{"compound": "triclinic CuMgTeSe3O10", "space_group": "P1, triclinic", "method": "r2SCAN+rVV10", "cell volume [Å³]": 216.8, "number of atoms in the cell": 16, "volume per atom [Å³]": 13.55}
{"compound": "tetrataenite (FeNi)", "method": "DFT (r2SCAN)", "cell volume [Å³]": 22.32, "number of atoms in the cell": 2}
{"compound": "monoclinic In3AlGa2N6", "space_group": "C2/m, monoclinic", "method": "PET-OMat-S (machine-learned potential)", "unit cell volume (Z = 2) [Å³]": 268.4, "volume per atom [Å³]": 11.18}
{"compound": "monoclinic MnFe3Co4", "space_group": "Cm, monoclinic", "method": "DFT (PBEsol)", "cell volume V [Å³]": 175.0, "number of atoms in the cell": 16}
{"compound": "K2LiSb", "space_group": "R3m", "method": "WC", "unit-cell volume (hexagonal axes, 12 atoms) [Å³]": 402.0}
{"compound": "monoclinic Sn2S3Se", "space_group": "Pm, monoclinic", "method": "r2SCAN+rVV10", "volume of the conventional unit cell (6 atoms) [Å³]": 143.3}
{"compound": "Ru2Rh", "space_group": "Cmcm", "method": "PET-OMAD-S (machine-learned potential)", "conventional cell volume [Å³]": 160.1, "number of formula units Z": 4, "volume per atom [Å³]": 13.34}
{"compound": "monoclinic BaCaAg2As2", "space_group": "C2/m, monoclinic", "method": "DFT (r2SCAN)", "cell volume [Å³]": 298.4, "number of formula units Z": 2}
{"compound": "hexagonal BN", "method": "r2SCAN+rVV10", "unit cell volume (4 atoms) [Å³]": 35.32, "volume per atom [Å³]": 8.830}
{"compound": "monoclinic Pt2Pd2Te6SeS", "space_group": "Cm, monoclinic", "method": "rVV10", "conventional cell volume [Å³]": 590.3, "number of formula units Z": 2}
{"compound": "orthorhombic Hf3RuRh4", "space_group": "Pbam, orthorhombic", "method": "DFT (PBEsol)", "cell volume V [Å³]": 253.0, "number of formula units Z": 2, "volume per atom [Å³]": 15.81}
{"compound": "Al4AsSb3", "space_group": "Pmm2", "method": "DFT-LDA", "unit-cell volume [Å³]": 214.1, "number of atoms in the cell": 8}
{"compound": "scheelite-type CaZnF4", "method": "r2SCAN+rVV10", "volume of the conventional unit cell [Å³]": 298.8, "number of formula units Z": 4, "volume per atom [Å³]": 12.45}
{"compound": "rhombohedral Pb4Te3Se", "space_group": "R3m, rhombohedral", "method": "DFT (PBE)", "unit cell volume (hexagonal axes) [Å³]": 841.5, "number of formula units Z": 3}
{"compound": "cubic SrAlF6", "space_group": "Fm-3m, cubic", "method": "DFT (PBEsol)", "conventional cell volume (Z = 4) [Å³]": 591.8}
{"compound": "cubic Zr3TiO", "space_group": "Pm-3m, cubic", "method": "DFT (r2SCAN)", "unit cell volume (Z = 1) [Å³]": 89.80}